Calculated properties

TiSn₃O₈ (space group Immm) / DFT (r2SCAN) / compression modulus: 214 GPa
TiCu₂Ga (space group F4̄3m) / DFT-PBEsol / lowest zone-center optical phonon frequency (negative if imaginary): 163.0 1/cm / electron-phonon coupling constant λ: 0.380 / electron mean free path λ (300 K): 5.143 nm
Sr2AuReO6 (space group P21/c) / DFT (r2SCAN) / net magnetization: 0.00 Bohr magnetons per atom
NaI₃O₈ (space group P4̄), N_{O} center, 4h site at (0.09, 0.73, 0.14), in equilibrium with the host's decomposition products / r2SCAN with HSE06 band edges (remark: further charges may be stable) / defect formation energy at mid-gap: 4.65 eV
Ba₂Y₂O₅ (space group C2/m), (010) surface plane, Ba₂Y₂O₅ termination above Ba₂Y₂O₅ / DFT (r2SCAN) / outward relaxation of surface Ba atoms relative to the slab center: 0.07 Å / outward relaxation of surface Y atoms relative to the slab center: -0.18 Å
Zr₆Fe₂In (space group Immm) / DFT (r2SCAN) / cell volume per atom: 20.8 A^3/atom
Li₃OI (space group Pm3̄m) / DFT-PBEsol / lowest zone-center optical phonon frequency (negative if imaginary): 173.2 1/cm / mean high-frequency relative permittivity: 4.501 / κ_l,avg (300 K): 3.287 W/m-K / Tr(κ_L)/3 at 300 K with zero isotopic mass variance: 3.310 W/m-K / static refractive index n(0) averaged over directions: 2.122 / n_e − n_o: 0.000
X2-Y2SiO5 (space group C2/c) / diffusion Monte Carlo on cohesion (with LDA's fixed nodes, against r2SCAN) / DMC correction to the cohesive energy: 0.11 eV/atom
alpha-chromium(III) oxide, O 1s XPS peak, reference: IrO2, in space group 136 / DFT (r2SCAN) / binding energy relative to the valence band maximum: 529.30 eV / XPS binding energy shift: -0.70 eV / ΔBE (initial-state contribution): -1.84 eV / final-state contribution to the core-level shift: 1.14 eV
Ta₆Mo (space group I4/mmm), at 3 GPa / DFT (r2SCAN) / (V − V_0)/V_0: -1.369 %
MgTe₂O₅ (space group Pbcn), Nd_{Te} center / r2SCAN with HSE06 band edges (remark: further charges may be stable; 4f levels left out) / (0/-1) acceptor level above the valence band: 0.81 eV / (0/-1) acceptor level below the conduction band: 2.56 eV
Sr2GaSiP (space group P21/m), Sr vacancy, site 2e at 0.18 0.25 0.4 / r2SCAN+rVV10 with HSE06 band edges (remark: further charges may be stable) / (0/-2) transition level above the valence band: 0.34 eV / (0/-2) transition level below the conduction band: 0.10 eV
Ba₂NbSnO₆ (space group P4/mmm) / N12 / DOS within ~0.2 eV of E_F: 0.225 states/eV per atom
RbK₂AlF₆ (space group P2₁/c) / r2SCAN shifted to the HSE06 gap / long-wavelength limit of the optical refractive index n_∞: 1.39 / high-frequency dielectric constant: 1.93 / index of refraction at 589 nm: 1.39 / optical anisotropy Δn in the long-wavelength limit: 0.002 / optical anisotropy Δn (589 nm): 0.002 / Abbe number (ν_d): 120
LaMg₂NbN₄ (space group Pmn2₁), at 300 kelvin / DFT (r2SCAN) / lattice contribution to the thermal conductivity: 8.7 W/m-K / κ_L (isotopically pure): 8.8 W/m-K / lattice thermal conductivity including grain-boundary scattering (100 nm grains): 4.4 W/m-K / lattice thermal diffusivity: 4.1 mm²/s / C_V/V: 2.09 MJ/(m³ K) / heat-capacity-weighted mean anharmonic linewidth relative to frequency (%): 1.2
cubic NdCd(110)/orthorhombic InGaN₂(100) [wurtzite (11-20)] interface / r2SCAN+rVV10 / shortest nearest-neighbour distance across the interface: 2.21 Å / interfacial dipole shift: -0.763 eV
Ga₇AlO₁₂ (space group P1̄), at 300 kelvin / DFT (r2SCAN) / cubic-to-harmonic force ratio in percent at classical thermal displacements: 14 / four-phonon scattering as a percentage of all scattering of heat-carrying phonons: 3
La4Ag2InGa (space group R-3m) / DFT (r2SCAN) / saturation magnetisation μ_0M_s: 0.033 T / DOS spin polarization at E_F: 34 %
La₅Cu₂Bi (space group I4/mcm), Sn_{Bi} center, 1 of 4 replaced / r2SCAN+rVV10 / DOS within ~0.4 eV of E_F: 1.104 states/eV per atom
orthorhombic bismuth trifluoride (101)/orthorhombic yttrium fluoride (101) interface / r2SCAN+rVV10 / work of separation (WoS): 1.32 J/m² / shortest nearest-neighbour distance across the interface: 2.30 Å / interfacial dipole shift: 0.0917 eV
Y₆Cr₂InN₃ (space group C2/m) / MACE-MPA-0 (machine-learned potential) (remark: not the ground state) / cell volume per atom: 20.3 A^3/atom
Y₂CuInS₄ (space group Cmcm) / DFT (r2SCAN) / number of electrons in occupied 4d states per Y atom: 1.8 / number of electrons in occupied 3d states per Cu atom: 9.7 / centre of gravity of the occupied Cu 3d states with respect to the top of the valence band: -2.29 eV / number of electrons in occupied 5s states per In atom: 1.9 / centre of gravity of the occupied In 5s states with respect to the top of the valence band: -3.02 eV / number of electrons in occupied 5p states per In atom: 0.9
Mg₅Ni₆Ge (space group Immm) / DFT (r2SCAN) / Ni 3d partial density of states at the Fermi level per eV per Ni atom: 0.74 / Ge 4s partial density of states at the Fermi level per eV per Ge atom: 0.059 / Ge 4p partial density of states at the Fermi level per eV per Ge atom: 0.42
CrCo₂Ir (space group Cmcm) / DFT (r2SCAN) / resistivity–mean free path product along the worst axis: 14.4 ×10⁻¹⁶ Ω m² / charge-current spin polarization P_j: -11 %
Ta₇Nb₂Pd (space group P1̄) / DFT (r2SCAN) / real permittivity ε′ at 633 nm: -9.5 / optical dielectric constant (imaginary part, 633 nm): 19
CuBSeS (space group I212121), (102) surface / DFT (r2SCAN) / γ_surf: 0.39 J/m²
V2MoS6 (space group C2/m) / r2SCAN+rVV10 / average volume of vanadium atoms by Bader partitioning: 8.4 Å³ / average volume of molybdenum atoms by Bader partitioning: 12.4 Å³ / average volume of sulfur atoms by Bader partitioning: 21.9 Å³
TiMo (space group Pmmn) / DFT (r2SCAN) / resistivity–mean free path product along the worst axis: 25.2 ×10⁻¹⁶ Ω m²
cubic strontium sulfide (100)/orthorhombic ruthenium diphosphide (101) interface / r2SCAN+rVV10 / work of separation (WoS): 0.867 J/m² / shortest nearest-neighbour distance across the interface: 2.63 Å / interfacial dipole shift: -1.84 eV
GePb₂C₂Sn (space group I4̄m2) / DFT (LDA) / DOS within ~0.2 eV of E_F: 0.403 states/eV per atom
Co₂Ta₉S₆ (space group P6̄2m) / DFT (r2SCAN) / C_abs/V of a small sphere in water (400–700 nm): 12 μm²/μm³ / C_abs/V of a small sphere in water (700–1350 nm): 4.0 μm²/μm³
Bi₂TeO₅ (space group P2₁/c) / DFT (r2SCAN) / average volume of bismuth atoms by Bader partitioning: 19.6 Å³ / average volume of tellurium atoms by Bader partitioning: 18.4 Å³ / average volume of oxygen atoms by Bader partitioning: 15.3 Å³